r²SCAN gives CrMnSiV (space group F-43m, No. 216) a net magnetization of 0.50 μ_B/atom.

r²SCAN+rVV10 predicts that amorphous As34Ge15Se51 (remark: a learned potential made the glass) has a density ρ of 4.393 g/cm^3, a Young's modulus (Y) of 18.2 GPa, a mean coordination number of 2.64, a mean bond length of 2.425 Å and an energy of formation from the elements of -0.0805 eV/atom.

GGA-PBEsol predicts that BaIn2 (space group P6/mmm, No. 191) has a bulk modulus of 31 GPa.

r²SCAN+rVV10 predicts that single-layer PdSe2 contacted by Rh(100) (remark: the sheet didn't stay whole) has a rigid work of separation of 2.326 J m-2, an interlayer distance of 2.024 Å, a contact work function of 5.192 eV and a change in vacuum level upon adsorption of the 2D material of -0.057 eV.

r²SCAN predicts that AlGe2O7Sc (space group C2, No. 5) has a density ρ of 4.399 g/cm^3, an average nearest-neighbor distance ⟨dNN⟩ of 1.787 Å, an a of 6.345 Å, a cell length b of 8.341 Å, a unit-cell edge length c of 4.789 Å and a conventional-cell β of 101.3 degrees.

GGA-PBEsol gives a neutral tellurium vacancy (site 3 of 4) in Cd5S2Te4Zn (space group P3m1, No. 156) (48-atom cell, from the pure elements) a defect formation energy of 2.31 eV.

HSE predicts that the (10-10) surface plane of cesium nickel trichloride (space group P63/mmc, No. 194) (Cs-terminated, with Cl beneath, from the bulk band edges) has a VBM depth below vacuum of 6.64 eV.

r²SCAN+rVV10 and HSE06 gives BrO2U (space group Cmcm, No. 63) a highest LO frequency of the IR-active modes of 805 cm⁻¹.

r²SCAN+U gives Ba3Fe2MnO8 (space group P-3m1, No. 164) an energy offset ΔE to the next same-spin valence band of 0.00 eV.

PBEsol+DMFT predicts that Co4Mn3Ti (space group Im-3m, No. 229) has a computed energy band gap of 0.00 eV.

r²SCAN gives Mg2Pd8Sb (space group Immm, No. 71) a real part of the dielectric function at 633 nm of -7.8 and an ε2 at 633 nm of 17.

r²SCAN predicts that Mg2PtZn6 (space group C2/m, No. 12) (remark: elastically unstable) has an elastic constant C11 of 98.1 GPa, an elastic constant C12 of 72.3 GPa, an elastic constant C13 of 89.1 GPa, an elastic constant C22 of 169 GPa, an elastic constant C23 of 42.1 GPa and an elastic constant C33 of 144 GPa.